DFT results

According to SevenNet-l3i5 (machine-learned potential), CoNiAgIr (space group Pmm2) (+1% uniaxial strain along [010]) has a frequency of the lowest Γ-point optical mode (negative values denote imaginary frequencies) of 66.42 cm-1. According to r2SCAN+D3(BJ), Zn3InAlS6 (space group R3m) has a length of lattice vector a of 3.744 Å, a cell parameter along the c axis of 54.47 Å, a crystallographic density D_x of 3.994 g/cm³ and an average nearest-neighbour interatomic distance of 2.332 Å. At the r2SCAN+U level, Zn2CrV3O8 (space group R-3) (at 600 K) shows a lattice thermal conductivity of 11 W/mK, an isotope-pure lattice thermal conductivity (LTC) of 11 W/mK, a phonon thermal conductivity for a grain size of 100 nm of 6.7 W/mK, a lattice component of thermal diffusivity of 3.0 mm²/s, a volumetric heat capacity at constant volume of 3.62 MJ/(m³ K) and a C_v-weighted anharmonic phonon linewidth as % of frequency of 2.0. According to r2SCAN meta-GGA, CaCu2GaS4 (space group I-42m) has a net magnetization of 0.00 μB/atom. According to r2SCAN+rVV10, C16H13Cl (space group P-1) has an electron effective mass at 18° from [110] of 2.1 m_e, an electron mass 24° off the ab-plane normal of 4.9 m_e and an electron effective mass at 30° from [101] of 11 m_e. At the r2SCAN+rVV10 level, CsNdS2 (space group P6_3/mmc) (at 300 K) shows a median heat-carrier MFP of 23 nm, a median velocity of the phonons responsible for heat conduction of 2.0 km s⁻¹ and a median heat-carrier lifetime of 14 ps. At the r2SCAN meta-GGA level, K2Ti2S5 (space group C2/c) shows a Ti NQCC (absolute value) of 12.9 MHz and a highest pure quadrupole resonance frequency of titanium of 2.76 MHz. According to rev-vdW-DF2, Au_Mg (site 4 of 5) in Mg12In3Ga (space group P4/mmm) (1 in 48) has a density of states within about 0.4 eV of the Fermi energy of 0.385 states/eV per atom. According to r2SCAN+U+rVV10 and HSE06, MnBr2 (space group R-3m) has a highest longitudinal-optic (LO) polar mode frequency of 238 cm-1. According to r2SCAN meta-GGA, the (100) surface of SrSnSiO5 (space group C2/c) (ending in O over O and SrSnSiO, from the bulk band edges) has a surface ionization potential (IP) of 6.91 eV. According to r2SCAN meta-GGA, Mn5B3 (space group I4/mcm) has an average phonon frequency of the Mn atoms of 262 cm-1 and an average phonon frequency of the B atoms of 544 cm-1. According to HSE06 hybrid DFT, Li2Ga2SiS6 (space group Cc) has a theoretical bandgap energy of 3.66 eV. At the r2SCAN meta-GGA level, KHgSbTe3 (space group Pmn21) shows a net magnetization of 0.00 μB/atom. According to perturbation theory (r2SCAN), MoTeSe (space group P-3m1) has an AMSET input high-frequency relative permittivity of 14.4. According to DFT (PBEsol), BaAg2Sn3 (space group P6/mmm) has a frequency of the lowest Γ-point optical mode (negative values denote imaginary frequencies) of 33.04 cm-1. According to r2SCAN meta-GGA, YVO4 (space group P4/nbm) has an energy spacing of the two uppermost valence bands of 0.00 eV.